First-principles data

According to LAK, trigonal Li3Nb2BiO9 (P-3m1, trigonal) (remark: doubtful: it includes the strain energy of another functional's geometry) has a heat of formation of -2.07 eV/atom.

At the PBEsol level, monoclinic Ca2Zn2S3Se (Pm, monoclinic) shows a directional harmonic mean hole mass ⟨1/mh*⟩⁻¹ of 0.539 m_e, an isotropic shear modulus μ (Hill approximation) of 14.77 GPa, a VRH Young's modulus of 40.51 GPa, a Voigt-Reuss-Hill Poisson ratio ν_VRH of 0.372 and a longitudinal sound speed in the polycrystalline material of 4.642 km/s.

According to r²SCAN, monoclinic Ca2ZnAl3 (010) (Cm, monoclinic) (terminated by Ca2ZnAl3 over Ca2ZnAl3) has an out-of-plane displacement of outer calcium atoms (positive away from the slab centre) of 0.10 Å and an out-of-plane displacement of outer zinc atoms (positive away from the slab centre) of -0.12 Å.

At the r²SCAN level, Sr2CaGa2P4 (P1) (+1.5% uniaxial strain along [100]) shows an atomic volume of 24.3 Å3/atom.

At the r2SCAN+rVV10 with HSE06 band edges level, a CoPt (001) [P4/mmm] contact to SrO (100) [Fm-3m] (remark: this method failed a lab check: a barrier's change between two metals on one substrate) shows an electron injection barrier of 1.83 eV and a hole injection barrier of 2.94 eV.

At the MACE-MPA-0 (machine-learned potential) level, NiSnN2 (I-42d) shows a lowest Γ-point phonon frequency excluding acoustic modes (imaginary reported as negative) of 81.21 cm-1.

According to r²SCAN, tetragonal Li4YbMg4 (301) (I4/mmm, tetragonal) has an E_vac − EF of 3.53 eV.

At the r2SCAN+rVV10 level, TiO (20-1) [C2/m] on ZnTe (110) [F-43m] shows a d_min (film–substrate) of 2.75 Å and an interface dipole of -1.02 eV.